Ba9H2F16 (I4/mmm); r²SCAN+rVV10; minimum energy spacing between the highest and second-highest valence bands near the band edge 0.87 eV; effective hole mass mh* along the direction of smallest mass 3.88 m0; magnitude of the exchange splitting of the valence band edge 0.00 eV; energy separation between the highest and second-highest valence bands at the VBM k-point 1.26 eV